Simulation summary

K4Au4SnSi in C2 was studied in r2SCAN meta-GGA, where its mean Si-site bond distance (CN = 4) equals 2.490 angstrom.